r²SCAN run on Sn6Co4Mn in Cm, #8 finished: volume of the conventional unit cell = 400.8 Å³, number of formula units Z = 2
r2SCAN+U+rVV10 run on MnNaKCl4 in P2_1/m, #11 finished: volume of the unit cell (Z = 2) = 372.8 Å³
r²SCAN run on La2Ba3Sb4 in P6_3/mcm, #193 finished: unit cell volume = 668.3 Å³, number of formula units Z = 2, volume per atom = 37.13 Å³
SevenNet-l3i5 (machine-learned potential) run on RhIrScMg in F-43m, #216 finished: volume of the unit cell (16 atoms) = 256.9 Å³